DFT results

formula & space group & case & theory & lattice thermal conductivity along c at 300 K by the Boltzmann equation in r2SCAN [W/(m K)] \\
\hline
CsAsTe & P$\bar{4}$2$_1$c & temperature: 300 & r²SCAN+rVV10 & 0.14 \\
YSb$_3$Se$_6$ & P2$_1$/m & temperature: 300 & r²SCAN+rVV10 & 0.65 \\